formula, symmetry, system, theory, remark, midgap formation energy [eV]
CaFe2O4-type BaLa2O4, -, "nitrogen substituting for oxygen (NO), Wyckoff 4c, x = 0.29, y = 0.25, z = 0.82, in the chemical potential limit that most favors the defect", r2SCAN with HSE06 band edges, -, 1.34
Ca4P6O19, P-1, "Na on Ca's site, site 2i at 0.19 0.01 0.63, in the growth that favours it most", r2SCAN with HSE06 band edges, further charges may be stable, -0.69
GaNOZn, "Pca21, #29", "lithium substituting for zinc (LiZn), at the chemical potentials of the host's decomposition phases", r2SCAN with HSE06 band edges, further charges may be stable, 1.84
InO12P2STa, "Cc, #9", "titanium substituting for tantalum (TiTa), growth conditions giving the lowest defect formation energy", r2SCAN with HSE06 band edges, further charges may be stable, 0.09
In2Se3TeZn, "P1, #1", "nitrogen substituting for selenium (NSe), at (0.39, 0.92, 0.26) on Wyckoff site 1a, growth optimized to form this defect", r2SCAN+rVV10 with HSE06 band edges, further charges may be stable, 2.78
CaO4Sc2, "Cmcm, #63", "nitrogen substituting for oxygen (NO), at (0, 0, 0) on Wyckoff site 4a, growth optimized to form this defect", r2SCAN with HSE06 band edges, further charges may be stable, 1.57
Cu2GeSTe3Zn, "Cm, #8", "vanadium substituting for zinc, growth conditions giving the lowest defect formation energy", r2SCAN+rVV10 with HSE06 band edges, -, 1.19
CCdN2, "R-3m, #166", "silver substituting for cadmium (AgCd), at the chemical potentials of the host's decomposition phases", r2SCAN with HSE06 band edges, further charges may be stable, 1.71